Calculated properties

triclinic magnesium aluminum boride MgAl2B28 in P1, #1 was studied in r²SCAN, where its elastic constant (C11) equals 404 GPa, its elastic constant (C12) equals 80.7 GPa, its elastic constant (C13) equals 77.3 GPa, its elastic constant (C22) equals 408 GPa, its elastic constant (C23) equals 89.1 GPa and its elastic constant (C33) equals 465 GPa.
tetragonal barium hydride iodide in P4/nmm, #129 was studied in r²SCAN+rVV10, where its elastic constant (C11) equals 54.9 GPa, its elastic constant (C12) equals 22.5 GPa, its elastic constant (C13) equals 20.6 GPa, its elastic constant (C33) equals 35.8 GPa, its elastic constant (C44) equals 20.3 GPa and its elastic constant (C66) equals 25.0 GPa.
Within r²SCAN+rVV10, BaPdAs in P213 is found to have an elastic constant (C11) of 83.9 GPa, an elastic constant (C12) of 60.4 GPa and an elastic constant (C44) of 29.2 GPa.
orthorhombic yttrium silver silicide YAgSi2 in Cmcm, #63 was studied in r²SCAN, where its elastic constant (C11) equals 155 GPa, its elastic constant (C12) equals 71.6 GPa, its elastic constant (C13) equals 55.3 GPa, its elastic constant (C22) equals 190 GPa, its elastic constant (C23) equals 80.5 GPa and its elastic constant (C33) equals 159 GPa.
BaOs4Sb12 in Im-3 was studied in r²SCAN, where its elastic constant (C11) equals 211 GPa, its elastic constant (C12) equals 54.5 GPa and its elastic constant (C44) equals 47.4 GPa.
Within r²SCAN, tetragonal lanthanum orthophosphate in I41/amd, #141 is found to have an elastic constant (C11) of 214 GPa, an elastic constant (C12) of 27.0 GPa, an elastic constant (C13) of 92.0 GPa, an elastic constant (C33) of 320 GPa, an elastic constant (C44) of 47.5 GPa and an elastic constant (C66) of 4.1 GPa.
Within r²SCAN, triclinic rhodium titanium sulfide RhTi5S10 in P-1, #2 is found to have an elastic constant (C24) of 9.2 GPa, an elastic constant (C25) of -3.0 GPa, an elastic constant (C26) of -0.5 GPa, an elastic constant (C34) of 16.4 GPa, an elastic constant (C35) of 5.7 GPa and an elastic constant (C36) of -0.9 GPa.
monoclinic Pd6AuZn intermetallic in C2/m, #12 was studied in r²SCAN, where its elastic constant (C44) equals 70.2 GPa, its elastic constant (C55) equals 38.8 GPa, its elastic constant (C66) equals 71.6 GPa, its elastic constant (C15) equals -21.5 GPa, its elastic constant (C25) equals -4.8 GPa and its elastic constant (C35) equals 24.0 GPa.
Within r²SCAN+U, triclinic Mn7 O24 P6 in P-1, #2 is found to have an elastic constant (C11) of 213 GPa, an elastic constant (C12) of 81.3 GPa, an elastic constant (C13) of 69.3 GPa, an elastic constant (C22) of 123 GPa, an elastic constant (C23) of 64.2 GPa and an elastic constant (C33) of 122 GPa.
monoclinic Mg2Pd3Zn4 intermetallic in C2/m, #12 was studied in r²SCAN, where its elastic constant (C11) equals 168 GPa, its elastic constant (C12) equals 87.4 GPa, its elastic constant (C13) equals 77.4 GPa, its elastic constant (C22) equals 138 GPa, its elastic constant (C23) equals 104 GPa and its elastic constant (C33) equals 158 GPa.
tetragonal scandium aluminum germanide Sc2AlGe2 in P4/mbm, #127 was studied in r²SCAN, where its elastic constant (C11) equals 164 GPa, its elastic constant (C12) equals 74.0 GPa, its elastic constant (C13) equals 62.2 GPa, its elastic constant (C33) equals 168 GPa, its elastic constant (C44) equals 87.0 GPa and its elastic constant (C66) equals 56.4 GPa.
Within r²SCAN, tetragonal zirconium rhodium iridium boride ZrRh2IrB in P4/mmm, #123 is found to have an elastic constant (C11) of 424 GPa, an elastic constant (C12) of 155 GPa, an elastic constant (C13) of 153 GPa, an elastic constant (C33) of 472 GPa, an elastic constant (C44) of 92.2 GPa and an elastic constant (C66) of 86.1 GPa.